Calculated properties

Pb2GaNbO6 (C2), without spin polarization by r2SCAN => E_f -2.05 eV atom⁻¹
scheelite-type NaBiW2O8 (I-4) by HSE06 => E_f -1.97 eV atom⁻¹
In4Sn (R-3m) by r2SCAN+rVV10 => E_f 0.04 eV atom⁻¹
TiHfCAs (P3m1) by r2SCAN => E_f -0.84 eV atom⁻¹
ordered GaSb0.5P0.5 (P-4m2) by HSE06 => E_f -0.31 eV atom⁻¹
LiReO4 (P2/c) by r2SCAN+rVV10 => E_f -1.98 eV atom⁻¹ [measured: LiReO4 (phase not stated): formation enthalpy -1060.4 kJ/mol (298.15 K)]
LuOF (P4/nmm) by r2SCAN+rVV10 => E_f -4.09 eV atom⁻¹
1T-TaS2 (P-3m1) by SCAN (remark: doubtful: it includes the strain energy of another functional's geometry) => E_f -1.16 eV atom⁻¹ [measured: TaS2 (phase not stated): formation enthalpy -354 kJ/mol (298.15 K)]
Ba2N (R-3m) by WC (remark: doubtful: it includes the strain energy of another functional's geometry) => E_f -0.70 eV atom⁻¹
Sr2HfMnO6 (I4/m) by PBEsol => E_f -2.88 eV atom⁻¹
CsPdPtSe3 (C2/m) by r2SCAN+rVV10 => E_f -0.72 eV atom⁻¹
LaPt5 (P6/mmm) by PET-OMAD-S (machine-learned potential) => E_f -0.63 eV atom⁻¹
GeTa2Te4 (P2/m) by r2SCAN+rVV10 => E_f -0.38 eV atom⁻¹
Sc2Mo3GaSi3 (P-1) by r2SCAN => E_f -0.67 eV atom⁻¹
Ba4Al2O7 (R-3m) by PBE => E_f -2.62 eV atom⁻¹
SnPb2S2Se (I4/mmm) by r2SCAN => E_f -0.58 eV atom⁻¹
LuIn7P8S32 (I-4) by r2SCAN+rVV10 => E_f -0.55 eV atom⁻¹
Ca2ReGeC (Pnma) by PBE => E_f 0.03 eV atom⁻¹
TaHfC2 (P4/mmm) by rSCAN (remark: doubtful: it includes the strain energy of another functional's geometry) => E_f -0.97 eV atom⁻¹
Mn6Ge11O28 (P-1) by r2SCAN+U+rVV10 => E_f -1.93 eV atom⁻¹
CuGe2P3 (Imm2) by HSE06+D3 => E_f -0.11 eV atom⁻¹
RbCd2SnP3 (Ama2), without spin polarization by r2SCAN => E_f -0.28 eV atom⁻¹
SrCd2O3 (R3m) by r2SCAN => E_f -1.74 eV atom⁻¹
CuCl (Fm-3m) by B3LYP => E_f -0.52 eV atom⁻¹ [measured: CuCl (zincblende, F-43m): formation enthalpy -134.7 kJ/mol, or -0.698 eV/atom (298 K)]